First-principles data

compound & space group & theory & remark & enthalpy of mixing ΔH_mix from the Cm end members Ge2Bi2Te5 and Ge2Sb2Te5 [meV per atom] \\
\hline
monoclinic Ge2BiSbTe5 & Cm, No. 8 & DFT-PBEsol & doubtful: the cell and its end members may not have kept one structure & 2.149 \\